First-principles data

LiMnH3 [Pmmn] by DFT-r2SCAN => average energy required to remove all H2 0.75 eV per molecule, theoretical gravimetric H2 release capacity 4.66 %